DFT results

We ran r²SCAN+rVV10 on Pd2AuTe3Se3 (space group R3) and found that its conventional cell volume (hexagonal axes, 27 atoms) is 602.9 Å³.

We ran DFT-r2SCAN on Ru2CuAl6 (space group C2/m) and found that its unit cell volume (Z = 2) is 248.1 Å³ and its volume per atom is 13.79 Å³.

We ran DFT-r2SCAN on ScPb (space group P4/mmm) and found that its unit cell volume is 48.78 Å³ and its number of formula units Z is 1.

We ran DFT-PBEsol on YNaPb2S4 (space group P2/m) and found that its unit cell volume is 189.6 Å³, its number of atoms in the cell is 8 and its volume per atom is 23.70 Å³.

When RbCuZrS3 (space group Cmcm) is calculated with vdW-DF-cx, the unit cell volume (24 atoms) is 525.1 Å³.

We ran DFT-PBE on ScInN2 (space group Amm2) and found that its conventional cell volume is 294.3 Å³ and its number of formula units Z is 6.

We ran DFT-HSE06 on α-gadolinium(III) sulfide and found that its unit cell volume (Z = 4) is 444.6 Å³ and its volume per atom is 22.23 Å³.

When LaRh2Ge2 (space group I4/mmm) is calculated with DFT (LDA), the unit cell volume (10 atoms) is 179.3 Å³.

When KAgH3 (space group I4/mmm) is calculated with DFT-HSE06, the volume of the conventional unit cell is 291.3 Å³, the number of formula units Z is 4 and the volume per atom is 14.56 Å³.

We ran DFT-r2SCAN on RbAuC2 (space group P4/mmm) and found that its conventional cell volume is 104.9 Å³, its number of formula units Z is 1 and its volume per atom is 26.22 Å³.

We ran DFT-HSE06 on Pb5S2Se3 (space group I4/mmm) and found that its conventional cell volume (20 atoms) is 565.8 Å³ and its volume per atom is 28.29 Å³.

When TiCu2Al4 (space group R3m) is calculated with r²SCAN+rVV10, the conventional cell volume (hexagonal axes) is 308.5 Å³, the number of formula units Z is 3 and the volume per atom is 14.69 Å³.

We ran PET-MAD-S 1.6+D3(BJ) (machine-learned potential) on ferroelectric lithium metaniobate and found that its cell volume V (hexagonal axes, 30 atoms) is 311.1 Å³.

We ran DFT-PBEsol on Mg2InNbO6 (space group R3) and found that its unit-cell volume (hexagonal axes) is 336.1 Å³ and its number of atoms in the cell is 30.

When DyNi47Cu16 (space group I4/mmm) is calculated with DFT-r2SCAN, the unit-cell volume (Z = 2) is 1395 Å³ and the volume per atom is 10.90 Å³.

We ran DFT-PBE on Be4Zn6Se3STe6 (space group Pm) and found that its unit cell volume is 483.1 Å³ and its number of atoms in the cell is 20.